Formula & Space group & Theory & Remark & Total spin moment [μB/formula unit] \\
\hline
Be4SnS4 & Pm & r2SCAN+rVV10 & - & 0.00 \\
monoclinic Cu$_3$Cr(PO$_4$)$_4$ & Pm, monoclinic & r2SCAN+U & - & 3.00 \\
Mn12N5 & P-31m & r2SCAN meta-GGA & - & 0.20 \\
trigonal Co$_5$Ge & P$\bar{3}$m1, trigonal & DFT-LDA & - & 6.82 \\
tetragonal Hf$_2$FeIn & P4/mmm, tetragonal & AM05 & - & 0.68 \\
calcium yttrium manganese oxide (Ca2YMn3O7) & Pmmm & r2SCAN meta-GGA & another spin order may be lower & 12.41 \\
tetragonal Cd$_2$SnGeP$_4$ & I$\bar{4}$, tetragonal & r2SCANh & - & 0.00 \\
orthorhombic Pb$_5$O$_4$ & Pbcm, orthorhombic & r2SCAN+rVV10 & - & 0.00 \\